Calculated properties

Crystal & Space group & Functional & Result \\
\hline
monoclinic vanadium pentoxide & C2/m & r²SCAN+rVV10 & cell volume V (28 atoms) 348.9 Å³; volume per atom 12.46 Å³ \\
SrCaMg6 & Amm2 & r2SCAN meta-GGA & cell volume V 455.8 Å³; number of formula units Z 2 \\
Ca2Al2S5 & P-3m1 & PBEsol+D3(BJ) & cell volume V (9 atoms) 191.2 Å³; volume per atom 21.24 Å³ \\
NaInGeO4 & Pnma & HSE06 hybrid DFT & cell volume V 357.6 Å³; number of atoms in the cell 28 \\
monoclinic Ge1 Sn3 Ta4 & Cm & r2SCAN meta-GGA & cell volume V 307.8 Å³; number of formula units Z 2; volume per atom 19.24 Å³ \\
tetragonal Ba-Pd-Zn compound BaPd₂Zn₂ & I4/mmm & r²SCAN+rVV10 & cell volume V (10 atoms) 207.9 Å³ \\
luzonite-type In3GaAs4 & P-43m & r²SCAN+rVV10 & cell volume V 213.1 Å³; number of formula units Z 1 \\
monoclinic bismuth sulfide & P2₁/c & r²SCAN+rVV10 & cell volume V (20 atoms) 511.4 Å³ \\
rhombohedral Li1 N1 O1 Th1 & R3̄m & r2SCAN meta-GGA & cell volume V (hexagonal axes) 333.8 Å³; number of atoms in the cell 24 \\
Ca2Ru2Zn & Immm & MACE-MPA-0 (machine-learned potential) & cell volume V (Z = 2) 213.3 Å³ \\
rhombohedral ruthenium tungsten nitride RuW₂N₃ & R32 & PET-MAD-S 1.6 (machine-learned potential) & cell volume V (hexagonal axes, Z = 6) 361.0 Å³ \\
monoclinic Ga1 N5 Si3 & Cm & r2SCAN meta-GGA & cell volume V 383.8 Å³; number of formula units Z 4 \\